1. Ni3Ti-type Pd3Ti: r²SCAN ΔE_hull 0.0 meV atom⁻¹, atomization energy per atom 4.90 eV/atom, electronic DOS g(EF) 0.31 per eV per atom, band-structure Sommerfeld coefficient γ_band 2.88 mJ/(mol K²), ρ 10.33 g/cm3
2. Ga7AuLa2 in P4mm: r²SCAN ΔE_hull 0.0 meV atom⁻¹, atomization energy per atom 3.77 eV/atom, electronic DOS g(EF) 0.27 per eV per atom, band-structure Sommerfeld coefficient γ_band 6.3 mJ/(mol K²), ρ 7.81 g/cm3, energy of formation including the spin-orbit interaction -0.662 eV/atom
3. CrBa2Se3 in Pnma: r2SCAN+rVV10 ΔE_hull 69 meV atom⁻¹, atomization energy per atom 4.49 eV/atom, electronic DOS g(EF) 0.44 per eV per atom, band-structure Sommerfeld coefficient γ_band 6.30 mJ/(mol K²), ρ 5.23 g/cm3
4. Gd4BCl5 in C2/m: r2SCAN+rVV10 ΔE_hull 0.0 meV atom⁻¹, atomization energy per atom 4.97 eV/atom, electronic DOS g(EF) 0.06 per eV per atom, band-structure Sommerfeld coefficient γ_band 1.5 mJ/(mol K²), ρ 5.44 g/cm3
5. Y3Mg3Pd2Ag in P-62m: r²SCAN ΔE_hull 4 meV atom⁻¹, atomization energy per atom 3.72 eV/atom, electronic DOS g(EF) 0.80 per eV per atom, band-structure Sommerfeld coefficient γ_band 16.92 mJ/(mol K²), ρ 5.49 g/cm3
6. MgPd5Cu4 in P4/mmm: r²SCAN ΔE_hull 16 meV atom⁻¹, atomization energy per atom 4.04 eV/atom, electronic DOS g(EF) 0.26 per eV per atom, band-structure Sommerfeld coefficient γ_band 6.1 mJ/(mol K²), ρ 9.87 g/cm3
7. AgPt3B in P-6m2: r²SCAN ΔE_hull 12 meV atom⁻¹, atomization energy per atom 5.47 eV/atom, electronic DOS g(EF) 0.31 per eV per atom, band-structure Sommerfeld coefficient γ_band 3.70 mJ/(mol K²), ρ 16.03 g/cm3, energy of formation including the spin-orbit interaction -0.218 eV/atom
8. Sn4Co2Sc3 in C2/m: r²SCAN ΔE_hull 58 meV atom⁻¹, atomization energy per atom 4.26 eV/atom, electronic DOS g(EF) 0.46 per eV per atom, band-structure Sommerfeld coefficient γ_band 9.81 mJ/(mol K²), ρ 6.57 g/cm3, energy of formation including the spin-orbit interaction -0.417 eV/atom
9. Sn4ZnIr3La2 in P-4m2: r²SCAN ΔE_hull 59 meV atom⁻¹, atomization energy per atom 5.00 eV/atom, electronic DOS g(EF) 0.57 per eV per atom, band-structure Sommerfeld coefficient γ_band 13.5 mJ/(mol K²), ρ 10.38 g/cm3, energy of formation including the spin-orbit interaction -0.615 eV/atom
10. Cu2ScAs2 in P-3m1: r²SCAN ΔE_hull 10 meV atom⁻¹, atomization energy per atom 4.14 eV/atom, electronic DOS g(EF) 0.40 per eV per atom, band-structure Sommerfeld coefficient γ_band 4.70 mJ/(mol K²), ρ 6.25 g/cm3
11. BiInLa4N in Cmcm: r2SCAN+rVV10 ΔE_hull 99 meV atom⁻¹, atomization energy per atom 4.88 eV/atom, electronic DOS g(EF) 0.73 per eV per atom, band-structure Sommerfeld coefficient γ_band 12.04 mJ/(mol K²), ρ 6.97 g/cm3, energy of formation including the spin-orbit interaction -1.029 eV/atom
12. Al3Pd12Hf in P4/mmm: r²SCAN ΔE_hull 32 meV atom⁻¹, atomization energy per atom 4.83 eV/atom, electronic DOS g(EF) 0.62 per eV per atom, band-structure Sommerfeld coefficient γ_band 23.4 mJ/(mol K²), ρ 10.74 g/cm3, energy of formation including the spin-orbit interaction -0.681 eV/atom